First-principles data

tetragonal PbEuTe2 in P4/mmm, No. 123
functional: r2SCAN+rVV10
total spin moment per formula unit: 0.00 μB